Simulation summary

We ran r²SCAN+U on Cs3Mn3V4O16 in P-1 and found that its E<sub>form</sub> is -2.33 eV per atom.
When PdMo<sub>6</sub>Te<sub>6</sub> in C2 is calculated with r²SCAN+rVV10, the cell volume per atom is 24.7 A^3/atom.
Measurements on ZrSiS (P4/nmm) find a density of 4.96 g/cm³ (tetragonal, calculated from X-ray cell). When zirconium silicon sulfide (ZrSiS) in P4/nmm is calculated with r2SCAN, the crystal density is 4.90 g cm⁻³, the E<sub>coh</sub> per atom is 5.79 eV per atom and the N(E<sub>F</sub>) is 0.12 per eV per atom.
We ran LDA on cobalt phosphorus trisulfide (CoPS<sub>3</sub>) in C2/m and found that its calculated E<sub>gap</sub> is 0.00 eV.
We ran r2SCAN on the (10-10) surface of Sc<sub>2</sub>Fe<sub>3</sub>Si in P6<sub>3</sub>/mmc (Sc<sub>2</sub>Fe-terminated, with 2 Fe beneath) and found that its vertical relaxation of surface scandium (negative towards the centre of the slab) is 0.05 Å and its vertical relaxation of surface iron (negative towards the centre of the slab) is -0.10 Å.
When TaWN<sub>2</sub> in P-6m2 (-1.2% biaxial strain parallel to (0001)) is calculated with PET-OMat-S (machine-learned potential), the strain energy is 5.928 meV atom⁻¹ and the mean in-plane stress (negative in compression) is -7.250 GPa.
When Fe7Co in C2/m is calculated with r2SCAN, the volume scaling exponent of the magnetic moment is 0.54 and the modulus of hydrostatic compression is 181 GPa.
We ran r2SCAN on Zr<sub>4</sub>IrAu in P4/mmm and found that its mean imaginary part of the interband dielectric function from 800 to 2500 nm is 46.
We ran r2SCAN on a neutral Ir monovacancy in IrIn<sub>3</sub> in Pnma (Ir-rich growth conditions) and found that its ΔE<sub>f</sub> without atomic relaxation is 1.72 eV and its change in net magnetisation is 0.0 μ_B.
When Ti substituting for Ta in beta-lithium orthotantalate (under the most favorable growth conditions for the defect) is calculated with r²SCAN with HSE06 band edges (remark: further charges may be stable), the formation energy at the VBM for charge state +1 is 0.42 eV, the formation energy at the VBM for charge state 0 is 1.28 eV, the formation energy at the VBM for charge state -1 is 2.70 eV and the formation energy at the VBM for charge state -2 is 8.43 eV.
When SnSc<sub>2</sub>Se<sub>2</sub>Te<sub>2</sub> in P1 is calculated with SevenNet-0+D3(BJ) (machine-learned potential), the cell volume per atom is 27.2 A^3/atom.
We ran r²SCAN+rVV10 shifted to the HSE06 gap on KRuHCl6 in P-1 and found that its zero-frequency electronic refractive index is 2.12, its high-frequency dielectric constant is 4.51, its long-wavelength refractive-index anisotropy is 0.296, its refractive-index anisotropy at 589 nm is 1.611, its energy at which direct absorption first reaches 1 per micrometre is 1.71 eV and its calculated onset–gap separation (E<sub>onset</sub> − E<sub>gap</sub>) is 0.07 eV.
When Ti4RhN2 in Cmcm is calculated with r2SCAN, the incompressibility is 222 GPa.
When TiAuGa in F-43m (temperature: 300, bands: hse06, carriers: holes, doping: 19) is calculated with strained cells' levels (r²SCAN, without spin-orbit coupling), the hole deformation potential is 0.9 eV.
When Cs<sub>2</sub>V<sub>4</sub>O<sub>9</sub> in P4<sub>2</sub>/m is calculated with r²SCAN+U, the cell volume per atom is 16.7 A^3/atom.
When Mg on Y's site in Y3Au3Bi4 in I-43d is calculated with r²SCAN+rVV10 with HSE06 band edges, the acceptor level (0/1-) above E<sub>v</sub> is 0.01 eV and the acceptor level (0/1-) below E<sub>c</sub> is 0.74 eV.
We ran LDA on the (010) surface of HgZn<sub>4</sub>S<sub>2</sub>Te<sub>3</sub> in Cm (thickness t = 8.3 Å) (remark: doubtful: it includes the strain energy of another functional's geometry) and found that its surface energy per unit area is 0.44 J m-2.
When Ca6AgIn2 in P42/mnm is calculated with isotropic Eliashberg theory in r²SCAN, the superconducting critical temperature T<sub>c</sub> (isotropic Migdal–Eliashberg, r2SCAN, with any spin–orbit coupling correction) is 0.0 K.
When amorphous Ge18Si12Te70 is calculated with r²SCAN+rVV10 (remark: a learned potential made the glass; this method failed its lab check; its conductivities tend to be low), the Allen–Feldman thermal conductivity κ<sub>AF</sub> at T = 600 K is 0.122 W/(m K).
We ran r2SCAN on yttrium orthosilicate (Y<sub>2</sub>SiO<sub>5</sub>) in Pnma and found that its single-axis rms displacement u<sub>rms</sub> (Y, 0 K) is 0.035 Å, its single-axis rms displacement u<sub>rms</sub> (Si, 0 K) is 0.046 Å and its single-axis rms displacement u<sub>rms</sub> (O, 0 K) is 0.054 Å.
We ran r2SCAN on Ba3Au4Sn4 in Immm and found that its average volume of barium atoms by Bader partitioning is 28.1 Å3, its average volume of gold atoms by Bader partitioning is 30.9 Å3 and its average volume of tin atoms by Bader partitioning is 28.4 Å3.
When Ra4Ta4O11 in P4/mmm is calculated with r²SCAN+DMFT at 600 K, paramagnetic, the mass enhancement m*/m from DFT+DMFT is 1.21, the instantaneous local moment (DFT+DMFT) is 1.48 μ_B and the calculated paramagnetic-phase band gap from dynamical mean-field theory is 0.0 eV.
We ran r2SCAN on Ca<sub>2</sub>MgPt<sub>4</sub>Si<sub>3</sub> in P-4m2 and found that its ε<sub>1</sub> at 633 nm is -8.9 and its dielectric loss factor ε″ at 633 nm wavelength is 12.
When Cd<sub>2</sub>SnSiAs<sub>4</sub> in I-4 is calculated with an optimally tuned hybrid with spin-orbit coupling, the calculated E<sub>gap</sub> is 0.73 eV.